When gamma''-Ni3Nb (+1% uniaxial deformation along [001]) is calculated with r2SCAN, the ⟨ε⊥⟩ is -0.330 %. When LN-type TiZnO3 (+1.6% uniaxial deformation along [1-100]) is calculated with r2SCAN, the ⟨ε⊥⟩ is -0.530 %. We ran HSE06 on tetragonal NiCs2F5 (space group P4/mmm, tetragonal) (-1.2% uniaxial deformation along [001]) and found that its ⟨ε⊥⟩ is 0.408 %.